DFT results

tetragonal Ru2 Si2 Th1 (No. 139) by r²SCAN+rVV10 => conventional cell volume (Z = 2) 171.2 Å³
cubic Rh12 Sb1 V3 (No. 229) by PET-MAD-S 1.6 (machine-learned potential) => cell volume (32 atoms) 442.9 Å³
orthorhombic Si1 Ta1 Zr1 (No. 62) by AM05 => unit cell volume 210.1 Å³, number of atoms in the cell 12, volume per atom 17.51 Å³
orthorhombic Cu2 Nb1 (No. 71) by PET-MAD-S 1.6 (machine-learned potential) (remark: doubtful: it relaxed to a cell whose proportions differ from the given one's by over 8%) => unit-cell volume 82.33 Å³, number of formula units Z 2
orthorhombic Sb2 Sc2 Se3 Te3 (No. 44) by r²SCAN => unit-cell volume 566.5 Å³, number of atoms in the cell 20
tetragonal Ag1 Zn2 Zr3 (No. 123) by SevenNet-l3i5 (machine-learned potential) => conventional cell volume 115.9 Å³, number of atoms in the cell 6
trigonal Ge1 Hg1 O6 Te1 (No. 149) by r²SCAN => volume of the unit cell 111.6 Å³, number of formula units Z 1, volume per atom 12.40 Å³
NH4Cu2F5·NH3 (Cc) by r²SCAN+rVV10 => conventional cell volume 574.7 Å³, number of formula units Z 4, volume per atom 8.980 Å³
cubic Al1 In1 Sc1 (No. 216) by WC => volume of the unit cell 266.3 Å³, number of atoms in the cell 12
rhombohedral F6 Li1 V1 (No. 148) by r²SCAN+U => unit cell volume (hexagonal axes) 288.2 Å³, number of atoms in the cell 24, volume per atom 12.01 Å³
tetragonal In1 Ti2 Zn1 (No. 123) by r²SCAN => unit cell volume 68.26 Å³, number of formula units Z 1, volume per atom 17.06 Å³
Co4RhH (I4/m) by r²SCAN => unit-cell volume (Z = 2) 121.0 Å³, volume per atom 10.08 Å³
orthorhombic perovskite potassium niobate by SCAN => cell volume 132.0 Å³, number of atoms in the cell 10, volume per atom 13.20 Å³
tetragonal Ir1 Ni2 W1 (No. 139) by GGA-PBEsol => conventional cell volume (Z = 2) 100.6 Å³, volume per atom 12.58 Å³
orthorhombic H2 I1 Na3 (No. 71) by r²SCAN => unit cell volume 244.1 Å³, number of atoms in the cell 12, volume per atom 20.34 Å³
trigonal Eu1 O8 Re2 (No. 164) by r²SCAN+rVV10 => unit cell volume (11 atoms) 175.0 Å³
GeO2 (C2/c) by PET-OMAD-S+D3(BJ) (machine-learned potential) => unit-cell volume 353.5 Å³, number of formula units Z 8, volume per atom 14.73 Å³
cubic Cu2 Ge1 Li1 (No. 225) by r²SCAN+rVV10 => volume of the unit cell 196.2 Å³, number of formula units Z 4
Hf3Ni2Os3B2 (P2/m) by r²SCAN => conventional cell volume 269.4 Å³, number of formula units Z 2
triclinic Ag1 As3 Ge1 Si1 (No. 1) by SevenNet-0 (machine-learned potential) => unit cell volume 143.9 Å³, number of formula units Z 1
tetragonal ordered PbTe<sub>0.5</sub>S<sub>0.5</sub> (No. 123) by CHGNet 0.3.0 (machine-learned potential) => cell volume (4 atoms) 126.3 Å³, volume per atom 31.58 Å³
monoclinic Li2 Mg1 S1 Se3 Si1 (No. 8) by HSE => conventional cell volume (16 atoms) 359.0 Å³, volume per atom 22.44 Å³
orthorhombic B6 Mg1 Ru1 Sc1 (No. 55) by r²SCAN+rVV10 => unit-cell volume (Z = 4) 334.8 Å³
orthorhombic Al3 Cs1 Sb2 Sn1 (No. 40) by r²SCAN => unit cell volume 909.2 Å³, number of formula units Z 4, volume per atom 32.47 Å³
bcc iron (No. 229) by EAM (force field) => unit cell volume 23.54 Å³, number of atoms in the cell 2
tetragonal ordered Zn<sub>0.5</sub>Cd<sub>0.5</sub>O (No. 115) by SevenNet-l3i5 (machine-learned potential) => unit cell volume 58.39 Å³, number of atoms in the cell 4
tetragonal Nb5 Sb2 W1 (No. 134) by r²SCAN => unit cell volume 288.6 Å³, number of formula units Z 2, volume per atom 18.04 Å³
zinc blende mercury selenide by GGA-PBEsol => volume of the conventional unit cell 232.2 Å³, number of atoms in the cell 8
monoclinic Ca2 Ir3 Ni3 Sr1 (No. 3) by r²SCAN => cell volume V (36 atoms) 606.2 Å³
cubic ordered InSb<sub>0.25</sub>As<sub>0.75</sub> (No. 215) by PET-OMAD-S (machine-learned potential) => volume of the unit cell (8 atoms) 238.3 Å³
NiAs-type titanium monosulfide by r²SCAN => unit cell volume 59.28 Å³, number of formula units Z 2, volume per atom 14.82 Å³
trigonal Cu3 Ta2 Ti2 (No. 156) by mBEEF => cell volume V (Z = 1) 100.9 Å³